orthorhombic B6 V5 (space group Cmmm) by r2SCAN -> formation enthalpy -0.89 eV per atom
hexagonal Al3 Os1 Sc3 Si2 (space group P-62m) by r2SCAN -> formation enthalpy -0.79 eV per atom